{"compound": "Ca2CoNbO6", "space_group": "P21/c, #14", "system": "for T = 600 K", "method": "r²SCAN+U", "lattice thermal conductivity κ_L of an individual 100 nm crystallite along the a axis [W/mK]": 3.5, "phonon thermal conductivity in the b direction inside one 100 nm grain [W/mK]": 3.3, "lattice contribution to the thermal conductivity along c within one grain of size 100 nm [W/mK]": 3.4}
{"compound": "Cs2Ni3S4", "space_group": "P63/mmc", "system": "at 300 K", "method": "r²SCAN+rVV10", "lattice thermal conductivity κ_L of an individual 100 nm crystallite along the a axis [W/mK]": 3.5, "phonon thermal conductivity in the b direction inside one 100 nm grain [W/mK]": 3.5, "lattice contribution to the thermal conductivity along c within one grain of size 100 nm [W/mK]": 0.58}
{"compound": "raspite (PWO)", "space_group": "P21/c, #14", "system": "for T = 600 K", "method": "r2SCAN", "lattice thermal conductivity κ_L of an individual 100 nm crystallite along the a axis [W/mK]": 0.83, "phonon thermal conductivity in the b direction inside one 100 nm grain [W/mK]": 1.1, "lattice contribution to the thermal conductivity along c within one grain of size 100 nm [W/mK]": 0.70}
{"compound": "Ba5Ru2O9Br2", "space_group": "P63/mmc, #194", "system": "for T = 600 K", "method": "r2SCAN", "lattice thermal conductivity κ_L of an individual 100 nm crystallite along the a axis [W/mK]": 0.83, "phonon thermal conductivity in the b direction inside one 100 nm grain [W/mK]": 0.83, "lattice contribution to the thermal conductivity along c within one grain of size 100 nm [W/mK]": 0.44}
{"compound": "Rb2PdC2", "space_group": "P-3m1", "system": "at 300 K", "method": "r2SCAN", "lattice thermal conductivity κ_L of an individual 100 nm crystallite along the a axis [W/mK]": 1.4, "phonon thermal conductivity in the b direction inside one 100 nm grain [W/mK]": 1.4}
{"compound": "Lu2Co(SO4)2(TeO3)2", "space_group": "P-1", "system": "at 300 K", "method": "r²SCAN+U", "lattice thermal conductivity κ_L of an individual 100 nm crystallite along the a axis [W/mK]": 2.2, "phonon thermal conductivity in the b direction inside one 100 nm grain [W/mK]": 1.3, "lattice contribution to the thermal conductivity along c within one grain of size 100 nm [W/mK]": 1.5}
{"compound": "CsCrV2O7", "space_group": "P2/c, #13", "system": "for T = 300 K", "method": "r²SCAN+U", "lattice thermal conductivity κ_L of an individual 100 nm crystallite along the a axis [W/mK]": 1.0, "phonon thermal conductivity in the b direction inside one 100 nm grain [W/mK]": 3.3, "lattice contribution to the thermal conductivity along c within one grain of size 100 nm [W/mK]": 4.4}
{"compound": "Ce3AlVS7", "space_group": "P63, #173", "system": "for T = 600 K", "method": "r2SCAN", "lattice thermal conductivity κ_L of an individual 100 nm crystallite along the a axis [W/mK]": 0.75, "phonon thermal conductivity in the b direction inside one 100 nm grain [W/mK]": 0.75, "lattice contribution to the thermal conductivity along c within one grain of size 100 nm [W/mK]": 1.2}